* MoTiSi₂C₄ (P3m1), external pressure of 12 GPa: PET-OMat-S (machine-learned potential) lowest Γ-point phonon frequency excluding acoustic modes (imaginary reported as negative) 76.18 cm⁻¹
* Ti₂SrBaO₆ (Pmm2): rigid-ion Morse (force field) (remark: doubtful) lowest Γ-point phonon frequency excluding acoustic modes (imaginary reported as negative) 113.4 cm⁻¹